Simulation summary

cubic Pt7Al (space group Fm-3m), ε = +3% along [111], all other strain components zero; DFT (PBEsol); strain energy 14.77 meV/atom; uniaxial stress σ (positive in tension) 10.19 GPa
alpha-gallium mononitride, W_{i}; HSE06 hybrid DFT (remark: further charges may be stable); zero-phonon line (ZPL) for electron capture at q = +3 1.70 eV; spectral width of the emission at T = 300 K (e⁻ capture, initial q = +3) 0.60 eV
tetragonal CaAu4Ga4 (space group P4_2/nmc); r2SCAN meta-GGA; principal EFG component Vzz at the Ca site -2.37 ×10²¹ V/m²; EFG asymmetry (Ca) 0.00; modulus of the calcium nuclear quadrupole coupling e²Qq/h 2.34 MHz; frequency of the uppermost Ca NQR line 0.501 MHz; principal EFG component Vzz at the Ga site 2.50 ×10²¹ V/m²; EFG asymmetry (Ga) 0.70
orthorhombic Rh3Ir (space group Cmmm); HSE06 hybrid DFT; calculated energy gap 0.00 eV
hexagonal La7Pd5In6Ge3 (space group P-6); r2SCAN meta-GGA; atomic volume 24.7 Å^3/atom
Ca2La2Co (space group P4/mmm); r2SCAN meta-GGA; ε″ (interband, 3 eV) 7.9; ε″ (interband, 5 eV) 2.5
monoclinic ordered In0.5Ga0.25Al0.25P0.75Sb0.25 (space group Cm), +1% (001) biaxial strain; DFT (PBEsol); lowest zone-centre optic mode frequency (negative when imaginary) 56.51 1/cm
tetragonal ThPd2Ge2 (space group I4/mmm); r2SCAN meta-GGA; N(EF) including spin-orbit coupling 0.42 per eV per atom